Calculated properties

CoIrCuSi in F-43m
functional: DFT (r2SCAN)
average spin moment m_s per Co site including the moments it induces: 1.01 μB

rhombohedral LuRbO2 in R-3m, no. 166
functional: DFT-PBEsol
lowest ω_opt(Γ) (< 0 if imaginary): -83.09 cm-1

triclinic Sr2Cu(HSeO3)2(SeO3)2 in P-1, no. 2, at 300 K
functional: DFT (r2SCAN)
cutoff frequency for 50% of the phonon heat transport in 100 nm grains: 45 cm-1
cutoff frequency for 90% of the phonon heat transport in 100 nm grains: 194 cm-1

tetragonal Cu2CdGeTe4 in I-42m, no. 121, Ge vacancy, in the growth that favours it most
functional: r2SCAN+rVV10 with HSE06 band edges
remark: further charges may be stable
defect formation energy of the -4 charge state for E_F at the valence band edge: 5.35 eV

cubic FeSi in Pm-3m, no. 221, -2% biaxial strain in the (110) plane
functional: HSE12s
lowest ω_opt(Γ) (< 0 if imaginary): 299.1 cm-1

Co3CuNi4 in Cm, +3% biaxial strain in the (001) plane, other dimensions held
functional: DFT-PBEsol
density of electronic states g(E) within roughly 0.2 eV on either side of the Fermi level: 1.213 states/eV per atom
spin polarization ratio near the Fermi energy: -72.45 %
maximum local spin moment: 1.783 μB
strain energy: 29.41 meV atom⁻¹
mean in-plane stress σ_∥ (positive = tensile): 13.68 GPa

tetragonal ordered In0.4Ga0.4Al0.2 in P4/mbm, no. 127
functional: DFT (r2SCAN)
plasma energy: 8.28 eV
root-mean-square Fermi velocity: 11.5 ×10⁵ m/s
product of resistivity and mean free path: 8.80 ×10⁻¹⁶ Ω m²
smallest principal plasma frequency: 8.09 eV
maximum plasma frequency: 8.64 eV
product of resistivity and electron mean free path along the most favourable axis: 8.27 ×10⁻¹⁶ Ω m²

tetragonal LaIrPdSb2 in P4/nmm, no. 129
functional: PET-OMAD-S (machine-learned potential)
V/N: 22.0 Å³/atom

rhombohedral Sc2ZrS in R3m, no. 160
functional: DFT (r2SCAN)
free-carrier plasma energy without interband screening: 2.97 eV
minimum unscreened plasma energy over polarizations: 2.85 eV
lowest plasmon energy ħω_pl: 17.04 eV
negative of the ratio of the real to the imaginary part of the permittivity at 633 nm: 0.02
opaque-surface solar absorptance α_sol: 47 %
visible transmittance T_vis at a film thickness of 10 nm: 29 %

MgNi2Cu3 in P6/mmm
functional: DFT (r2SCAN)
mean Bader atomic volume of magnesium: 6.3 Å^3
mean Bader atomic volume of nickel: 14.9 Å^3
mean Bader atomic volume of copper: 13.9 Å^3

CdSnSBr2 in Cmcm
functional: r2SCAN + SOC
valence-band spin splitting: 0.00 meV
valence-band spin-splitting constant: 0.00 eV Å
magnitude of the conduction-band spin splitting: 0.00 meV
conduction band spin splitting parameter α_c: 0.00 eV Å

tetragonal BaCoZnAs2 in I-4m2, no. 119
functional: DFT (r2SCAN)
V/N: 22.2 Å³/atom

In4Al2PN5 in P3m1
functional: mBEEF
V/N: 15.2 Å³/atom

ZrCu2In, (110)-oriented film, about 9 Å thick, with Ag for the outermost Cu
functional: HISS
remark: doubtful: this k-mesh is coarse for a metal
work function φ: 4.79 eV

tetragonal Sn2SbO6 in P4_2/mnm, no. 136
functional: DFT (r2SCAN)
D(E_F) with spin-orbit interaction: 0.23 per eV per atom

antifluorite Mg2Ge
functional: hybrid DFT (HSE06)
lattice thermal conductivity (LTC) along the highest-LTC direction, HSE06-BTE, 300 K: 9.50 W/(m·K)

orthorhombic CdSbS2Cl in Pnma, no. 62, Cl vacancy
functional: r2SCAN with HSE06 band edges
remark: further charges may be stable
(1+/1-) defect level above the top of the valence band: 1.79 eV
(1+/1-) defect level below the bottom of the conduction band: 0.61 eV

orthorhombic HfZr2Ni4Si4 in Immm, no. 71
functional: DFT (r2SCAN)
computed energy gap including spin-orbit interaction: 0.00 eV

Ca2In8Bi in P4/mmm
functional: DFT (r2SCAN)
interband contribution to ε_2 at 0.5 eV: 128
interband contribution to ε_2 at 0.75 eV: 91
interband contribution to ε_2 at 1 eV: 65
interband contribution to ε_2 at 1.25 eV: 45
interband contribution to ε_2 at 1.5 eV: 31
interband contribution to ε_2 at 2 eV: 18

cubic Sc3Al5O12 in Ia-3d, no. 230
functional: Boltzmann equation in r2SCAN
r2SCAN Boltzmann-transport lattice thermal conductivity anisotropy (highest/lowest direction) at room temperature: 1.00
mean relative phonon linewidth at room temperature (BTE, r2SCAN): 2.58 %
average lattice thermal conductivity at room temperature from the Boltzmann transport equation with r2SCAN: 5.14 W/(m·K)

δ-NbN(100) on a rock-salt LiF(100) substrate
functional: r2SCAN+rVV10 with HSE06 band edges
remark: this method failed a lab check: a barrier's change between two metals on one substrate
electron injection barrier: 4.95 eV
hole injection barrier: 6.90 eV

orthorhombic ScHf2Sb in Cmcm, no. 63, (010) surface plane
functional: DFT (r2SCAN)
surface energy: 0.93 J m⁻²

triclinic C6H13N3O2S in P-1, no. 2
functional: r2SCAN+rVV10
electric field gradient V_zz at S: -20.1 ×10²¹ V/m²
(V_xx − V_yy)/V_zz at the S site: 0.34
absolute value of the nuclear quadrupole coupling constant of sulfur: 33.8 MHz
highest zero-field quadrupole resonance frequency of the S nuclei: 17.2 MHz

trigonal Mg2CdZn3O6 in P3m1, no. 156, +0.8% biaxial strain in the (10-10) plane
functional: DFT (r2SCAN)
V/N: 10.2 Å³/atom

SrMg5 in P6/mmm
functional: HISS
lowest ω_opt(Γ) (< 0 if imaginary): 68.80 cm-1

cubic Rb2NaMgF6 in Fm-3m, no. 225
functional: DFT (r2SCAN)
ΔH_f: -2.93 eV/atom

orthorhombic SiH2Se in Pnna, no. 52
functional: hybrid DFT (HSE06)
computed smallest direct gap: 3.95 eV
computed energy gap including spin-orbit interaction: 3.94 eV

rhombohedral Ir4As3Se5 in R3, no. 146
functional: r2SCAN+rVV10
ΔH_f: -0.53 eV/atom

monoclinic HgAs2 in C2/m, no. 12
functional: r2SCAN+rVV10
remark: elastically unstable
elastic stiffness constant C11: 100 GPa
elastic stiffness constant C12: 17.5 GPa
elastic stiffness constant C13: 18.4 GPa
elastic stiffness constant C22: 97.8 GPa
elastic stiffness constant C23: 3.2 GPa
elastic stiffness constant C33: 41.1 GPa

orthorhombic Ti2VPt in Ama2, no. 40
functional: DFT (r2SCAN)
Ti 3d partial density of states at the Fermi level per eV per Ti atom: 0.81
V 3d partial density of states at the Fermi level per eV per V atom: 1.01
Pt 5d partial density of states at the Fermi level per eV per Pt atom: 0.24

GdVxTi1−xO3 (x = 0.25) in Pnma, no. 62, randomly substituted solid solution
functional: r2SCAN+U
V/N: 11.8 Å³/atom

triclinic Y2Co(SO4)2(TeO3)2 in P-1, no. 2
functional: r2SCAN+U
mean Y on-site force constant: 203 N/m
mean Co on-site force constant: 192 N/m
mean Te on-site force constant: 491 N/m
mean S on-site force constant: 1233 N/m
mean O on-site force constant: 302 N/m